When a germanium-on-iron substitution in B2 CoFe (on 1 of 16 sublattice sites) is calculated with PBEsol+DMFT, the largest lasting moment of a d shell in the paramagnet is 2.360 μB and the largest instantaneous moment of a d shell is 2.649 μB.
When MgCo2F6 in R3 is calculated with r2SCAN+U and PBEsol+U, the elastic constant (C11) is 117 GPa, the elastic constant (C12) is 52.9 GPa, the elastic constant (C13) is 48.6 GPa, the elastic constant (C33) is 99.4 GPa, the elastic constant (C44) is 34.5 GPa and the elastic constant (C14) is -4.7 GPa.
When MnMoS4 (manganese tetrathiomolybdate) in Cmm2 is calculated with r2SCAN+rVV10, the hole density of states mass is 1.2 m_e, the effective density of valence states at 300 K is 3.4e+19 per cm³ and the distance to the next valence band of its spin is 0.43 eV.
We ran SCAN on LaCoZn3 in Pm-3m (pressure: 5 GPa) and found that its net moment is 0.19 μB per atom.